DFT results

| crystal | symmetry | theory | result |
|---|---|---|---|
| NiRh$_3$Al$_8$ | Pm$\bar{3}$m | r2SCAN | volume of the conventional unit cell 193.2 Å³; number of atoms in the cell 12; volume per atom 16.10 Å³ |
| ZrTa$_5$C$_6$ | P$\bar{3}$m1 | PET-OMat-S (machine-learned potential) | volume of the conventional unit cell (Z = 1) 137.8 Å³; volume per atom 11.48 Å³ |
| Co$_3$In$_7$ | Im$\bar{3}$m | r2SCAN | cell volume 798.0 Å³; number of atoms in the cell 40 |
| Tl5IF4 | C2/m | r2SCAN+rVV10 | cell volume V (Z = 2) 483.0 Å³ |